At the DFT-r2SCAN level, a (010) slab of HfZr5N6 (C2/m) (Zr2N2 termination above HfZrN2) shows an isotropic part of the surface stress tensor (positive for tension) of 1.4 N/m.